First-principles data

According to r2SCAN+U, Sr3CoTi2O9 (P-3m1) has a shear modulus of 116 GPa, a Young's modulus of 288 GPa, a Poisson ratio of 0.24, a density of 5.42 g/cm³, a hydrostatic bulk modulus of 185 GPa and a universal anisotropy index of 0.04.
At the r²SCAN level, SrIrO3 (P63/mmc) shows a volume of 13.4 Å³/atom.
At the r²SCAN level, Ca2Pd3Si5 (Ibam) shows an energy of formation of -0.68 eV/atom.
According to r2SCAN+rVV10, RbReCl4 (Cmcm) has a nearest neighbours (Re–Cl) of 2.31 Å and a nearest neighbours (Rb–Cl) of 3.20 Å.
According to HSE06 + SOC, valence-band holes in barium pyrovanadate (Ba2V2O7) (P-1) has a Seebeck coefficient at 300 K (doping 1e+18 per cm³) of 724 μV/K, a Seebeck coefficient at 300 K (doping 1e+19 per cm³) of 526 μV/K, a Seebeck coefficient at 300 K (doping 1e+20 per cm³) of 327 μV/K and a Seebeck coefficient at 300 K (doping 1e+21 per cm³) of 125 μV/K.
At the r²SCAN level, Sn-119 Moessbauer spectrometry of La2Ga6Sn (P-3m1) shows an isomer shift against CaSnO3 or SnO2 (Sn) of 1.90 mm/s, a quadrupole splitting (Sn) of 0.06 mm/s, a field gradient Vzz (Sn) of -0.73 ×10²¹ V/m² and a field gradient's asymmetry (Sn) of 0.00.
At the HSE06+D3(BJ) level, MoNbS2Se2 (Amm2) shows a density of states within about 0.4 eV of the Fermi level of 0.390 states/eV per atom.
At the r2SCAN+rVV10 level, LiHg2Cl5 (P1) shows an energy above hull of 54 meV/atom, a cohesive energy of 2.32 eV/atom, a density of 4.94 g/cm³ and a formation energy with spin-orbit coupling of -1.109 eV/atom.
At the r2SCAN + SOC level, C10H9N3O2 (P-1) shows a valence spin splitting of 0.00 meV, a valence spin splitting coefficient α of 0.00 eV Å, a conduction spin splitting of 0.00 meV and a conduction spin splitting coefficient α of 0.00 eV Å.
According to r²SCAN, ScRhIr6 (Fm-3m) (remark: metallic, and in good metals electrons carry most of the heat) has a bulk over shear modulus of 1.64, a longitudinal sound speed of 5.49 km/s, a transverse sound speed of 3.18 km/s, a mean sound speed of 3.53 km/s, a Debye temperature of 431 K and a minimum lattice thermal conductivity of 1.1 W/(m K).
At the SevenNet-l3i5 (machine-learned potential) level, aluminum niobate (AlNbO4) (Cmcm) shows a lowest optical phonon at the zone centre (negative if imaginary) of 122.3 cm⁻¹.
Measurements on unstrained GaAs (sphalerite, F-43m) find a band gap of 1.42 eV (298 K). According to r2SCANh, zinc-blende gallium arsenide (+4.5% uniaxial deformation along [001]) has a theoretical smallest direct gap of 1.134 eV.